DFT results

* Ca3CdTe4 (calcium cadmium telluride) [P-43m]: DFT-r2SCAN unit-cell volume 336.1 Å³, number of atoms in the cell 8
* Sc2Ir12Si7 [P-6]: DFT-r2SCAN cell volume V (21 atoms) 306.6 Å³